First-principles data

CrFe–a-Al$_2$O$_3$ interface / r2SCAN with HSE06 band edges (remark: a learned potential made the glass; doubtful) / Schottky barrier Φ$_p$ 4.145 eV
Al2Si2O7 in C2/c / diffusion Monte Carlo on cohesion (with LDA's fixed nodes) / E$_{coh}$ (DMC) 6.47 eV atom⁻¹
monoclinic Al$_2$Sr$_3$As$_4$ in C2/c, interstitial hydrogen atom (H$_{i}$) / HSE06 / charge-state transition level (+1/−1) referenced to the VBM 0.43 eV / charge-state transition level (+1/−1) under the CBM 1.35 eV
tetragonal SnAu$_2$U in I4/mmm / r²SCAN / Sn 5s orbital occupancy per atom 1.5 / mean energy of the filled tin 5s states measured from the Fermi level -7.49 eV / Sn 5p orbital occupancy per atom 2.8 / mean energy of the filled tin 5p states measured from the Fermi level -3.23 eV
orthorhombic Mo$_3$W$_2$V in Cmmm / r²SCAN / V/N 15.3 Å³/atom
MgCr4S8 in R3m / r²SCAN / elastic stiffness C11 110 GPa / elastic stiffness C12 40.3 GPa / elastic stiffness C13 38.7 GPa / elastic stiffness C33 92.4 GPa / elastic stiffness C44 36.2 GPa / elastic stiffness C14 -5.7 GPa
LiAg4Cl7 in Cm / r²SCAN / magnetization 0.045 T / spin polarisation at the Fermi level -64 %
orthorhombic Pd$_2$Ba$_2$Ge in Fdd2 / r²SCAN / bulk modulus 48 GPa